Simulation summary

r²SCAN gives rhombohedral BaSrZn2 (R3m) a conventional cell volume (hexagonal axes, 12 atoms) of 445.8 Å³.

r²SCAN gives orthorhombic Mg2Pt2Ga (Immm) a unit cell volume (10 atoms) of 172.6 Å³.

HSE06 gives cubic Ni2SnO4 (Fd-3m) (remark: not the ground state) a cell volume V (Z = 8) of 621.9 Å³.

r²SCAN predicts that orthorhombic Li3Ga3As4O12 (P2_12_12) has a volume of the unit cell (44 atoms) of 645.9 Å³.

r²SCAN+D4 gives LiH (Fm-3m) a conventional cell volume (8 atoms) of 63.36 Å³ and a volume per atom of 7.920 Å³.

PET-MAD-S 1.6 (machine-learned potential) gives trigonal Cd2Hg2STe3 (P3m1) a cell volume of 263.4 Å³ and a number of formula units Z of 1.

vdW-DF-cx gives W5Si3-type V5Si3 a cell volume (32 atoms) of 408.6 Å³.

HSE06 predicts that hexagonal MgCuLa (P-62m) has a cell volume (9 atoms) of 228.6 Å³.

PBEsol gives orthorhombic V3Ge (Cmcm) a unit-cell volume of 209.4 Å³, a number of formula units Z of 4 and a volume per atom of 13.09 Å³.

PBEsol gives cubic CmO2 (Fm-3m) a cell volume V of 153.3 Å³ and a number of atoms in the cell of 12.

PBE+D4 gives tetragonal CdO (P4_2/mnm) a unit-cell volume (Z = 4) of 139.1 Å³ and a volume per atom of 17.39 Å³.

r²SCAN gives triclinic TlInAs2O7 (P-1) a conventional cell volume of 688.2 Å³ and a number of formula units Z of 4.

HSEsol gives monoclinic In3GaAsSb3 (Pm) a volume of the unit cell of 246.8 Å³ and a number of formula units Z of 1.

r²SCAN predicts that Cs2AgBiBr6 double perovskite has a unit-cell volume (40 atoms) of 1459 Å³.

r²SCAN predicts that trigonal Al3PAs2 (P-3m1) has a cell volume (Z = 1) of 104.6 Å³ and a volume per atom of 17.44 Å³.

r²SCAN gives orthorhombic YMoB2 (Pnma) a conventional cell volume (16 atoms) of 211.4 Å³.

r²SCAN gives A15 Ti3Ir (Pm-3n) a volume of the conventional unit cell (8 atoms) of 124.7 Å³ and a volume per atom of 15.59 Å³.

LDA gives rhombohedral ZrTiN2 (R3m) a unit cell volume (hexagonal axes, 12 atoms) of 157.3 Å³ and a volume per atom of 13.11 Å³.

LDA gives HGaO2 (P213) (remark: doubtful) a volume of the conventional unit cell (16 atoms) of 117.4 Å³.

r²SCAN+rVV10 predicts that monoclinic AgAuCl4 (C2/c) has a unit cell volume (Z = 4) of 575.5 Å³.

PBEsol gives rhombohedral Y3Ni3Zn2N2 (R-3m) a volume of the conventional unit cell (hexagonal axes, 60 atoms) of 917.1 Å³ and a volume per atom of 15.29 Å³.

r²SCAN gives tetragonal BaSrHfO4 (I4mm) a unit cell volume of 223.7 Å³ and a number of formula units Z of 2.

TPSS gives rhombohedral RbIrS2 (R-3m) a conventional cell volume (hexagonal axes, Z = 3) of 304.3 Å³ and a volume per atom of 25.36 Å³.

PBEsol+D3(BJ) predicts that tetragonal AlIn2GaAs4 (P-42m) has a volume of the conventional unit cell (8 atoms) of 197.2 Å³.